Computed values

[DFT-r2SCAN] Ca3Zn4Si2 [No. 12]: ε1 at 633 nm = -4.9, imaginary permittivity ε″ at 633 nm = 18
[DFT-r2SCAN] Y3TaPt12 [P4/mmm]: ε1 at 633 nm = 22, imaginary permittivity ε″ at 633 nm = 31
[DFT-r2SCAN] Li2AgSn [No. 216]: ε1 at 633 nm = -4.2, imaginary permittivity ε″ at 633 nm = 1.3
[DFT-r2SCAN] Sc3Mg3Pt2Au [No. 189]: ε1 at 633 nm = -10, imaginary permittivity ε″ at 633 nm = 22
[DFT-r2SCAN] CaMg2Cu3 [No. 194]: ε1 at 633 nm = -16, imaginary permittivity ε″ at 633 nm = 8.7
[DFT-r2SCAN] NiZn8Ga2 [No. 12]: ε1 at 633 nm = -15, imaginary permittivity ε″ at 633 nm = 33
[DFT-r2SCAN] LaSc3Cu8 [No. 156]: ε1 at 633 nm = -7.7, imaginary permittivity ε″ at 633 nm = 16
[DFT-r2SCAN] MgZr2Ir2 [No. 127]: ε1 at 633 nm = 4.0, imaginary permittivity ε″ at 633 nm = 17
[DFT-r2SCAN] Sc3AgC [No. 221]: ε1 at 633 nm = 12, imaginary permittivity ε″ at 633 nm = 12
[DFT-r2SCAN] V3S4 [No. 176]: ε1 at 633 nm = 5.9, imaginary permittivity ε″ at 633 nm = 7.5
[DFT-r2SCAN] Ti5MoIr6 [No. 71]: ε1 at 633 nm = 16, imaginary permittivity ε″ at 633 nm = 37
[DFT-r2SCAN] In [No. 139]: ε1 at 633 nm = -41, imaginary permittivity ε″ at 633 nm = 15
[DFT-r2SCAN] La4CO3 [No. 13]: ε1 at 633 nm = 0.45, imaginary permittivity ε″ at 633 nm = 3.8
[DFT-r2SCAN] Sc6Ge2TeS3 [No. 12]: ε1 at 633 nm = 4.7, imaginary permittivity ε″ at 633 nm = 12
[DFT-r2SCAN] MoRu5 [Cm]: ε1 at 633 nm = 3.2, imaginary permittivity ε″ at 633 nm = 49
[DFT-r2SCAN] Sc3Pt2Si3 [No. 63]: ε1 at 633 nm = 2.3, imaginary permittivity ε″ at 633 nm = 16
[DFT-r2SCAN] Zr4Au3In [No. 123]: ε1 at 633 nm = -1.1, imaginary permittivity ε″ at 633 nm = 11
[DFT-r2SCAN] Zr2WPt [No. 123]: ε1 at 633 nm = 4.6, imaginary permittivity ε″ at 633 nm = 29
[r2SCAN+rVV10] HfTi4Se10 [No. 164]: ε1 at 633 nm = 1.6, imaginary permittivity ε″ at 633 nm = 15
[DFT-r2SCAN] Nb5W4Al [No. 123]: ε1 at 633 nm = -3.9, imaginary permittivity ε″ at 633 nm = 29
[r2SCAN+rVV10] ZrP2Se [No. 6]: ε1 at 633 nm = 12, imaginary permittivity ε″ at 633 nm = 11
[DFT-r2SCAN] Sr2Zn6Si3 [No. 189]: ε1 at 633 nm = 19, imaginary permittivity ε″ at 633 nm = 18
[DFT-r2SCAN] TaIrAl2 [No. 123]: ε1 at 633 nm = 1.7, imaginary permittivity ε″ at 633 nm = 25
[DFT-r2SCAN] TiNbCo2 [No. 123]: ε1 at 633 nm = 8.6, imaginary permittivity ε″ at 633 nm = 23
[DFT-r2SCAN] Ca3MgZn [No. 63]: ε1 at 633 nm = -9.1, imaginary permittivity ε″ at 633 nm = 4.9
[DFT-r2SCAN] Sc2MgO [No. 166]: ε1 at 633 nm = -0.03, imaginary permittivity ε″ at 633 nm = 15
[DFT-r2SCAN] La3Rh2Al4 [No. 12]: ε1 at 633 nm = -4.2, imaginary permittivity ε″ at 633 nm = 17
[DFT-r2SCAN] VCr2Ir5 [No. 71]: ε1 at 633 nm = 0.71, imaginary permittivity ε″ at 633 nm = 41
[r2SCAN+rVV10] Ca3Y2ScTe6 [No. 12]: ε1 at 633 nm = 2.7, imaginary permittivity ε″ at 633 nm = 1.9
[DFT-r2SCAN] Sc4SbS3 [P63/mmc]: ε1 at 633 nm = -4.1, imaginary permittivity ε″ at 633 nm = 6.3
[DFT-r2SCAN] CaNiGa [P4/nmm]: ε1 at 633 nm = -4.6, imaginary permittivity ε″ at 633 nm = 11
[DFT-r2SCAN] AgAl4 [No. 87]: ε1 at 633 nm = -25, imaginary permittivity ε″ at 633 nm = 26